Simulation summary

Calculations on Ir2Ru (P-3m1, trigonal) with DFT-r2SCAN yield a fraction of the positive contribution to thermal expansion canceled by modes with negative Grüneisen parameters at 300 K (r2SCAN) of 0.00 % and a mean linear thermal expansion coefficient at 300 K within the full quasi-harmonic approximation (r2SCAN) of 7.0 ppm/K.
With DFT-r2SCAN, we obtain for Ti3O3N2 (Cmcm) a fraction of the positive contribution to thermal expansion canceled by modes with negative Grüneisen parameters at 300 K (r2SCAN) of 2 % and a mean linear thermal expansion coefficient at 300 K within the full quasi-harmonic approximation (r2SCAN) of 6.5 ppm/K.
Calculations on Pt2HfO6 (Pnnm) with DFT-r2SCAN yield a fraction of the positive contribution to thermal expansion canceled by modes with negative Grüneisen parameters at 300 K (r2SCAN) of 22 %.